DFT-r2SCAN predicts that SnF3 (P4_2/mcm) has a mean Bader charge (Sn) of 2.30 e and a mean Bader charge (F) of -0.77 e. DFT-r2SCAN predicts that NaSr3TaS6 (R-3c) has a mean Bader charge (Na) of 0.86 e, a mean Bader charge (Sr) of 1.56 e, a mean Bader charge (Ta) of 2.26 e and a mean Bader charge (S) of -1.30 e. r²SCAN+U gives TlIn2NpI6 (R3) a mean Bader charge (Tl) of 0.64 e, a mean Bader charge (In) of 0.67 e, a mean Bader charge (Np) of 1.84 e and a mean Bader charge (I) of -0.64 e. DFT-r2SCAN gives BaMgAg4Zn2 (R-3m) a mean Bader charge (Ba) of 1.21 e, a mean Bader charge (Mg) of 1.56 e, a mean Bader charge (Ag) of -0.72 e and a mean Bader charge (Zn) of 0.06 e. DFT-r2SCAN gives La2MnPt6B (R-3m) a mean Bader charge (La) of 1.69 e, a mean Bader charge (Mn) of 0.82 e, a mean Bader charge (Pt) of -0.75 e and a mean Bader charge (B) of 0.33 e. r²SCAN+rVV10 predicts that As5Se8 (F-43m) has a mean Bader charge (As) of 0.63 e and a mean Bader charge (Se) of -0.40 e. DFT-r2SCAN predicts that NaN2HO6 (C2/c) has a mean Bader charge (Na) of 0.93 e, a mean Bader charge (N) of 0.91 e, a mean Bader charge (H) of 0.66 e and a mean Bader charge (O) of -0.57 e. DFT-r2SCAN gives Hf2MnFe5B2 (P4/mbm) a mean Bader charge (Hf) of 1.57 e, a mean Bader charge (Mn) of 0.20 e, a mean Bader charge (Fe) of -0.29 e and a mean Bader charge (B) of -0.95 e. r²SCAN+rVV10 gives TeI4 (P-1) a mean Bader charge (Te) of 0.87 e and a mean Bader charge (I) of -0.22 e. r²SCAN+U predicts that NiPd2F8 (C2/m) has a mean Bader charge (Ni) of 1.56 e, a mean Bader charge (Pd) of 1.62 e and a mean Bader charge (F) of -0.60 e. DFT-r2SCAN predicts that CaIr2In3 (Cmcm) has a mean Bader charge (Ca) of 1.37 e, a mean Bader charge (Ir) of -1.26 e and a mean Bader charge (In) of 0.38 e. r²SCAN+U gives Ba2Fe11Ge2O22 (P-3m1) a mean Bader charge (Ba) of 1.64 e, a mean Bader charge (Fe) of 1.87 e, a mean Bader charge (Ge) of 2.39 e and a mean Bader charge (O) of -1.30 e.